Computed values

Q: What does DFT-r2SCAN give for Ru4GeSi3 (R3, no. 146) (at 2 GPa)?
A: The lowest optical phonon frequency at Γ (imaginary shown as negative) is 154.9 1/cm, the orientation-averaged phonon thermal conductivity at 300 K is 12.69 W/m-K, the κ_lat ⊥ c at 300 K is 12.36 W/m-K, the c-axis κ_lat at 300 K is 13.35 W/m-K and the κ_l,avg (300 K, no isotope scattering) is 13.12 W/m-K.

Q: What does DFT-HSE06 give for Hf3Zn2In (P4/mmm, no. 123)?
A: The lowest optical phonon frequency at Γ (imaginary shown as negative) is 61.04 1/cm.

Task: estimate the DFT-HSE06 result for BaAg2SnO4 (I222, no. 23).
Answer: lowest optical phonon frequency at Γ (imaginary shown as negative) 49.74 1/cm

Task: estimate the SevenNet-0 (machine-learned potential) result for Ni2Ga2Ge (P-3m1, no. 164).
Answer: lowest optical phonon frequency at Γ (imaginary shown as negative) 90.21 1/cm

Q: What does PET-OMat-S (machine-learned potential) give for Sn2Si2Ge (R3m, no. 160) (-1.6% uniaxial strain along [0001])?
A: The lowest optical phonon frequency at Γ (imaginary shown as negative) is 35.36 1/cm.

Q: What does DFT-r2SCAN give for CsRb2At3 (P-3m1, no. 164) (+1% biaxial strain in the (0001) plane)?
A: The lowest optical phonon frequency at Γ (imaginary shown as negative) is 29.78 1/cm, the ε_∞ (isotropic average) is 2.879, the directionally averaged long-wavelength refractive index is 1.697 and the optical anisotropy Δn (n_e − n_o) is 0.000.

Task: estimate the PET-OMAD-S (machine-learned potential) result for Mg3HgO4 (Pmmm).
Answer: lowest optical phonon frequency at Γ (imaginary shown as negative) -105.6 1/cm

Q: What does SevenNet-0 (machine-learned potential) give for MgTeO4 (I-4) (on the lattice of MgSeO4)?
A: The lowest optical phonon frequency at Γ (imaginary shown as negative) is 109.7 1/cm.

Task: estimate the DFT-PBEsol result for GaAl2PSb2 (P3m1, no. 156) (+3.6% biaxial strain in the (0001) plane).
Answer: lowest optical phonon frequency at Γ (imaginary shown as negative) 45.25 1/cm, orientation-averaged phonon thermal conductivity at 300 K 10.87 W/m-K, κ_lat ⊥ c at 300 K 10.79 W/m-K, c-axis κ_lat at 300 K 11.02 W/m-K and κ_l,avg (300 K, no isotope scattering) 11.02 W/m-K

Q: What does PET-MAD-S 1.6 (machine-learned potential) give for Ta2WMo3 (Amm2, no. 38)?
A: The lowest optical phonon frequency at Γ (imaginary shown as negative) is 101.9 1/cm.

Q: What does MACE-MPA-0 (machine-learned potential) give for FeB2 (P6/mmm)?
A: The lowest optical phonon frequency at Γ (imaginary shown as negative) is 251.3 1/cm.

Q: What does SevenNet-l3i5 (machine-learned potential) give for BaZrN2O8 (P-3m1, no. 164)?
A: The lowest optical phonon frequency at Γ (imaginary shown as negative) is -120.2 1/cm.